Task: estimate the DFT (PBE) result for the neutral Zn vacancy in wurtzite TeZn in #186 (+1% biaxial (0001) strain, 36-atom supercell, Zn-rich conditions).
Answer: formation energy 2.3 eV

Task: estimate the MACE-MPA-0 (machine-learned potential) result for the neutral S self-interstitial in S2Se2TaW in #156 (pure-element reservoirs, 24-atom supercell) (remark: doubtful: it includes the strain energy of another functional's geometry).
Answer: formation energy 2.3 eV

Q: What does PET-OMat-S (machine-learned potential) give for the neutral B vacancy in BInPSb in #160 (pure-element reservoirs, 28-atom supercell)?
A: The formation energy is 0.7 eV.

Q: What does r2SCAN meta-GGA give for the neutral Ti vacancy (site 1 of 3) in Ba2O9SrTi3 in #38 (pure-element reservoirs, 30-atom supercell) (remark: doubtful: it includes the strain energy of another functional's geometry)?
A: The formation energy is 16.0 eV.

Q: What does DFT-LDA give for a neutral interstitial H atom in B1 CdO (32-atom simulation cell, Cd-rich chemical potentials) (remark: doubtful: it includes the strain energy of another functional's geometry)?
A: The formation energy is -0.4 eV.

Task: estimate the DFT (PBE) result for neutral Ga on the In site (site 3 of 5) in GaIn5P6 in #156 (pure-element reservoirs, 36-atom supercell).
Answer: formation energy -0.3 eV

Q: What does vdW-DF-C09 give for a neutral interstitial H atom in ordered Zr0.25Ti0.75O2 in #8 (pure-element reservoirs, 36-atom supercell) (remark: doubtful: it includes the strain energy of another functional's geometry)?
A: The formation energy is 0.4 eV.

Task: estimate the SevenNet-0 (machine-learned potential) result for the neutral Hf vacancy in a sheet of HfS2 (36-atom simulation cell, Hf-rich chemical potentials).
Answer: formation energy 8.0 eV